Computed values

[r²SCAN] tetragonal Y3ScAg4 (P4/mmm): convex hull distance ΔE_hull = 8 meV atom⁻¹, cohesion energy = 3.78 eV per atom, DOS at the Fermi level = 0.59 per eV per atom, bare linear specific-heat coefficient γb = 11.20 mJ/(mol K²), D_calc = 6.76 g cm⁻³
[r²SCAN] cubic TiRhPdGa (F-43m): convex hull distance ΔE_hull = 60 meV atom⁻¹, cohesion energy = 5.02 eV per atom, DOS at the Fermi level = 0.79 per eV per atom, bare linear specific-heat coefficient γb = 7.48 mJ/(mol K²), D_calc = 9.35 g cm⁻³
[r²SCAN+rVV10] a-Si15Sb30Se55 (at.%) (remark: a learned potential made the glass): lattice vibrational entropy at 300 K = 4.91 k_B per atom, E_ZPE = 29.4 meV atom⁻¹
[PBEsol+DMFT] cubic perovskite BaNbO3 (Pm-3m), (110) biaxial strain, ε = -1%: electronic heat capacity coefficient = 4.410 mJ/(mol K²)
[PBEsol+DMFT] trigonal NbSnPtS6 (P3m1), at 2 GPa: electronic heat capacity coefficient = 7.389 mJ/(mol K²)
[PET-OMAD-S (machine-learned potential)] cubic HfNiCuIn (F-43m): wavenumber of the lowest-lying optical phonon at the Brillouin zone centre (negative if imaginary) = 129.7 1/cm, mean coefficient of linear thermal expansion at T = 300 K = 13.07 ×10⁻⁶ K⁻¹, overall Grueneisen parameter (T = 300 K) = 2.098, heat capacity at 300 K under constant pressure = 98.44 J/(mol K), S_298.15 = 152.12 J/(mol K)
[PBEsol+DMFT] orthorhombic Zr3Rh3Al2Ga (Amm2): electronic heat capacity coefficient = 13.149 mJ/(mol K²)
[r²SCAN] rhombohedral BaPtCuZn (R3m): convex hull distance ΔE_hull = 33 meV atom⁻¹, cohesion energy = 3.79 eV per atom, DOS at the Fermi level = 0.40 per eV per atom, bare linear specific-heat coefficient γb = 3.80 mJ/(mol K²), D_calc = 8.31 g cm⁻³, formation enthalpy with spin-orbit coupling = -0.501 eV per atom
[r²SCAN+rVV10] tetragonal La2PbTe (P4/mmm): convex hull distance ΔE_hull = 0.0 meV atom⁻¹, cohesion energy = 4.89 eV per atom, DOS at the Fermi level = 0.28 per eV per atom, bare linear specific-heat coefficient γb = 2.60 mJ/(mol K²), D_calc = 7.28 g cm⁻³, formation enthalpy with spin-orbit coupling = -1.407 eV per atom
[a learned potential, harmonic, on a structure that the potential relaxed and DFT didn't] hexagonal iridium monoboride (IrB) (P-6m2): upper-to-lower edge frequency ratio of the lowest phonon band gap (machine-learning potential, 1 if no gap) = 1.66, ZPE (MLIP) = 61.6 meV atom⁻¹, vibrational entropy at 298 K from a machine-learning potential = 45.6 J/(mol K)
[r²SCAN] orthorhombic TaAl2 (Pnma): convex hull distance ΔE_hull = 40 meV atom⁻¹, cohesion energy = 5.36 eV per atom, DOS at the Fermi level = 0.42 per eV per atom, bare linear specific-heat coefficient γb = 2.97 mJ/(mol K²), D_calc = 8.13 g cm⁻³, formation enthalpy with spin-orbit coupling = -0.315 eV per atom
[PBEsol+DMFT] cubic Pd7Cd (Fm-3m): electronic heat capacity coefficient = 29.104 mJ/(mol K²)
[PBEsol+DMFT] B2 TiCo (Pm-3m): electronic heat capacity coefficient = 10.848 mJ/(mol K²)
[a learned potential, harmonic, on a structure that the potential relaxed and DFT didn't] monoclinic AlTiNbO6 (Pc): upper-to-lower edge frequency ratio of the lowest phonon band gap (machine-learning potential, 1 if no gap) = 1.02, ZPE (MLIP) = 78.4 meV atom⁻¹, vibrational entropy at 298 K from a machine-learning potential = 134.1 J/(mol K)
[r²SCAN] rhombohedral Ca4Ag2AuZn (R-3m): convex hull distance ΔE_hull = 50 meV atom⁻¹, cohesion energy = 2.77 eV per atom, DOS at the Fermi level = 0.75 per eV per atom, bare linear specific-heat coefficient γb = 14.16 mJ/(mol K²), D_calc = 5.43 g cm⁻³, formation enthalpy with spin-orbit coupling = -0.400 eV per atom
[r²SCAN] Sc3Mg3Ag2 (Pmmm): convex hull distance ΔE_hull = 30 meV atom⁻¹, cohesion energy = 2.99 eV per atom, DOS at the Fermi level = 0.66 per eV per atom, bare linear specific-heat coefficient γb = 12.40 mJ/(mol K²), D_calc = 4.22 g cm⁻³